Computed values

compound & space group & theory & result \\
\hline
monoclinic BaSrTl4O4 & P2/m & DFT-LDA & cell volume 203.2 Å³; number of atoms in the cell 10 \\
Ba3SrTe2Br4 & Pm & HSE06+D3(BJ) & unit cell volume 385.7 Å³; number of formula units Z 1 \\
cubic Ba6ScPbO2 & Fm-3m & LAK & cell volume V 1428 Å³; number of formula units Z 4; volume per atom 35.71 Å³ \\
monoclinic Ba3SrCo2O6 & Cc & PBE+U & unit-cell volume (48 atoms) 825.1 Å³ \\